Ni2Rh6Pd in C2/m | r2SCAN | V$_{zz}$ at the Ni nucleus 1.02 ×10²¹ V/m² | electric field gradient asymmetry η at the nickel nucleus 0.11 | absolute value of the nuclear quadrupole coupling constant of nickel 4.01 MHz | highest pure quadrupole resonance frequency of nickel 2.01 MHz | V$_{zz}$ at the Pd nucleus 0.70 ×10²¹ V/m² | electric field gradient asymmetry η at the palladium nucleus 0.78
P63/mmc TaS2(0001) on F-43m CdSe(110) | r²SCAN+rVV10 | shortest interfacial contact distance 3.14 Å | dipole potential step across the interface 0.255 eV
monoclinic TlAl$_2$Br$_8$ in C2/m | r²SCAN+rVV10 | Fermi-level DOS including spin-orbit effects 0.38 per eV per atom
tetragonal Nb$_3$Si in I$\bar{4}$, at 300 kelvin | r2SCAN | wavenumber below which modes carry 50% of the heat in a polycrystal with 100 nm grains 77 1/cm | wavenumber below which modes carry 90% of the heat in a polycrystal with 100 nm grains 152 1/cm
trigonal CsKPuCl$_6$ in P$\bar{3}$1c | r²SCAN+rVV10 | effective hole mass parallel to the ab plane 24 mₑ | hole effective mass along the c axis 19 mₑ
tetragonal InPd$_5$As in P4/mmm | HSE06 | density of electronic states g(E) within roughly 0.2 eV on either side of the Fermi level 0.139 states/eV per atom
orthorhombic Zr$_2$PtSi$_2$ in Immm | r2SCAN | modulus of rigidity (G) 104 GPa | E 260 GPa | transverse contraction ratio 0.25 | density 8.51 g cm⁻³ | bulk modulus of elasticity 175 GPa | universal elastic anisotropy index 0.12
monoclinic Pb$_2$P$_2$S$_6$ in P2$_1$/c | r2SCAN | band gap pressure coefficient -41.2 meV/GPa | computed slope of E$_g$ versus the natural logarithm of volume 1.37 eV | bulk modulus of elasticity 33.3 GPa